Simulation summary

| Compound | Symmetry | Theory | Remark | Calculated gap of one spin [eV] |
|---|---|---|---|---|
| Cs₂CrBr₂Cl₄ | Fmmm, #69 | HSE06 | - | 4.83 |
| Mn₅S₈ | F4̄3m, #216 | HSE06 | - | 1.89 |
| Ba4FeOs2O12 | R-3m | HSE06 | - | 2.90 |
| Sm₅Pt₂O₁₂ | C2/m, #12 | HSE06 | 4f levels left out | 3.66 |
| RbV₅Se₈ | C2/m, #12 | HSE06 | - | 1.59 |
| Li₃Mn₂Br₈ | C2/m, #12 | HSE06 | - | 5.27 |
| Ag₄Br₂Cl₂F | C2/m, #12 | HSE06 | - | 3.05 |
| Ag7ZnF12 | R-3 | HSE06 | - | 3.50 |
| Sr3Ca5Mn4Fe4O24 | Cm | HSE06 | - | 2.25 |
| La₃MnSe₆ | Cmc2₁, #36 | HSE06 | - | 2.79 |
| MnPdIrO6 | P-31c | HSE06 | - | 3.04 |
| SrCrN₃ | Cmcm, #63 | HSE06 | - | 1.21 |
| Li₃CaFeN₃ | R3̄, #148 | HSE06 | - | 3.17 |
| Fe₄Ni₂GeSi | P4̄m2, #115 | HSE06 | - | 0.85 |
| Ti₇W₆O₃₀ | P1, #1 | HSE06 | - | 0.53 |
| Li₄MnAlO₆ | C2, #5 | HSE06 | - | 4.90 |
| Rb₂MgV₃F₁₂ | C2/m, #12 | HSE06 | - | 8.00 |
| Ag₂SbF₈ | C2/m, #12 | HSE06 | - | 3.76 |
| AuIr₅S₈ | F4̄3m, #216 | HSE06 | - | 0.76 |
| CaMn3Ga4O12 | Im-3 | HSE06 | - | 5.13 |
| NiMn₃(PO₄)₄ | Pm, #6 | HSE06 | - | 4.14 |
| SrCa₇Mn₇TiO₂₃ | P1, #1 | HSE06 | - | 3.67 |
| NaAgInBr₆ | P312, #149 | HSE06 | - | 3.16 |
| Gd₇O₁₂ | R3̄, #148 | HSE06 | - | 6.45 |
| Rb3Ag2CeBr9 | C2/m | HSE06 | - | 3.82 |
| NiO₂F | P1̄, #2 | HSE06 | - | 3.58 |
| La₄Co₃O₁₀ | P2₁/c, #14 | HSE06 | - | 2.75 |
| AgMn₂S₄ | P2/m, #10 | HSE06 | - | 2.13 |
| Sr₃YMn₂O₈ | Amm2, #38 | HSE06 | - | 4.24 |
| MgCr4S8 | R-3m | HSE06 | - | 2.34 |
| Ba4MgSn3O12 | Im-3m | HSE06 | - | 4.44 |
| CaCe3V4O16 | P-4m2 | HSE06 | - | 4.33 |